Calculated properties

orthorhombic InScSr2Te5 in Cmc21, orthorhombic
functional: r2SCAN+rVV10
average Bader charge of Sr: 1.50 e
average Bader charge of Sc: 1.71 e
average Bader charge of In: 0.79 e
average Bader charge of Te: -1.10 e

V5Mn4Ir in P4/mmm
functional: r2SCAN
magnetic moment on the iridium atom: -0.16 Bohr magnetons